revPBE gives tetragonal ordered Sn0.25Si0.75 (space group P-4m2, #115) (remark: doubtful: it includes the strain energy of another functional's geometry) a mixing energy relative to Sn and Si in the Fd-3m structure of 123.1 meV atom⁻¹.